DFT results

α-quartz SiO2 (space group P3121) by GGA-PBE -> cell volume 118.1 Å³, number of atoms in the cell 9, volume per atom 13.12 Å³
PtBiSb (space group P213) by r2SCAN+rVV10 -> unit cell volume 288.5 Å³, number of formula units Z 4, volume per atom 24.04 Å³
ZrHfO4 (space group I41/a) by DFT-LDA -> unit cell volume (24 atoms) 255.4 Å³
O2 Y1 (space group Immm, #71) by PET-MAD-S 1.6 (machine-learned potential) -> unit cell volume (Z = 4) 163.1 Å³
Ca2ZnSe3 (space group Cc) by r2SCAN+rVV10 -> unit cell volume 617.8 Å³, number of formula units Z 4
La2 Sc1 Y1 (space group Pmmm, #47) by AM05 (remark: doubtful: it relaxed to a cell whose proportions differ from the given one's by over 8%) -> unit cell volume 124.1 Å³, number of formula units Z 1
Nb3ZnMg2 (space group P4/mmm) by r²SCAN -> unit cell volume (Z = 1) 107.6 Å³
Hg2 La1 (space group P6/mmm, #191) by MACE-MPA-0 (machine-learned potential) -> volume of the unit cell (3 atoms) 80.82 Å³, volume per atom 26.94 Å³
ScAlSi (space group Cmcm) by r²SCAN -> cell volume V (12 atoms) 206.2 Å³
Ir1 Nb1 O32 Sr16 Ti6 (space group P-1, #2) by r2SCANh -> unit cell volume (56 atoms) 765.0 Å³
Cr2 K2 Mn1 O7 (space group P2$_1$, #4) by PBE+U -> volume of the conventional unit cell 421.9 Å³, number of formula units Z 2
MoCo8 (space group I4/mmm) by HSE -> unit-cell volume (Z = 2) 221.2 Å³
Hf2 Ni9 Sc1 (space group R-3m, #166) by r²SCAN -> unit cell volume (hexagonal axes) 451.1 Å³, number of formula units Z 3
Al2 Nb1 (space group P6/mmm, #191) by r²SCAN -> unit cell volume 48.66 Å³, number of formula units Z 1
Cs3 Sb7 (space group P2$_1$/m, #11) by r²SCAN -> unit cell volume 1009 Å³, number of atoms in the cell 20
K1 Na3 O5 W1 (space group C2/m, #12) by r²SCAN -> unit-cell volume 582.4 Å³, number of atoms in the cell 40
Cu2Ga2SSe3 (space group P1) by GGA-PBEsol -> cell volume V 329.2 Å³, number of formula units Z 2
Ge3SSeTe (space group P3m1) by AM05 -> conventional cell volume 135.0 Å³, number of atoms in the cell 6
Al1 Pd2 Pt1 (space group I4/mcm, #140) by HISS -> unit cell volume (Z = 4) 231.1 Å³
Cr1 Ti2 V3 (space group R-3m, #166) by GGA-PBEsol -> cell volume V (hexagonal axes) 252.8 Å³, number of atoms in the cell 18
Ba1 O1 S1 Zn1 (space group Cmcm, #63) by r2SCAN+D3 -> conventional cell volume 307.2 Å³, number of atoms in the cell 16, volume per atom 19.20 Å³
Ge2 Ni2 Pd1 W1 (space group P4mm, #99) by GGA-PBEsol -> volume of the conventional unit cell 80.33 Å³, number of atoms in the cell 6
AlSe (space group R3m) by r2SCAN+rVV10 -> unit cell volume (hexagonal axes) 299.8 Å³, number of formula units Z 6
Bi1 Co5 Sc12 (space group Immm, #71) by r²SCAN -> unit cell volume (36 atoms) 708.8 Å³